DFT results

gadolinium aluminum garnet (Gd₃Al₅O₁₂) | DFT (r2SCAN) (remark: without LO-TO splitting) | highest optical phonon frequency at Γ: 851 cm⁻¹
brownmillerite-type Ca₂Al₂O₅ | DFT (r2SCAN) (remark: without LO-TO splitting) | highest optical phonon frequency at Γ: 824 cm⁻¹
SiSn (space group P6₃mc), (0001) biaxial strain, ε = +1% | DFT (r2SCAN) (remark: without LO-TO splitting) | highest optical phonon frequency at Γ: 345 cm⁻¹
In3B2P3As2 (space group Imm2) | MACE-MPA-0 (machine-learned potential) (remark: without LO-TO splitting) | highest optical phonon frequency at Γ: 458 cm⁻¹
MgHg₂ZnSe₄ (magnesium mercury zinc selenide) (space group R3m) | PET-OMat-S (machine-learned potential) (remark: without LO-TO splitting) | highest optical phonon frequency at Γ: 282 cm⁻¹
double perovskite NiMnIn₂O₆ | r²SCAN+U (remark: without LO-TO splitting) | highest optical phonon frequency at Γ: 643 cm⁻¹
1T-HfSe₂, at p = 1 GPa | r²SCAN+D3(BJ) (remark: without LO-TO splitting) | highest optical phonon frequency at Γ: 224 cm⁻¹
CdSn₄S₅ (cadmium tin sulfide) (space group I4) | SevenNet-l3i5 (machine-learned potential) (remark: without LO-TO splitting) | highest optical phonon frequency at Γ: 213 cm⁻¹
intermetallic CdY₂Ag (space group P4/mmm), (001) biaxial strain, ε = -2.4% | HISS (remark: without LO-TO splitting) | highest optical phonon frequency at Γ: 153 cm⁻¹
SrCaLaBiO₆ (space group Pc) | DFT (r2SCAN) (remark: without LO-TO splitting) | highest optical phonon frequency at Γ: 610 cm⁻¹
Cs₂AcLaSe₄ (cesium actinium lanthanum selenide) (space group P2/m) | DFT (r2SCAN) (remark: without LO-TO splitting) | highest optical phonon frequency at Γ: 151 cm⁻¹
Cd₂Zn₃S₂Te₃ (space group R3m), (0001) biaxial strain, ε = +0.8% | DFT (r2SCAN) (remark: without LO-TO splitting) | highest optical phonon frequency at Γ: 311 cm⁻¹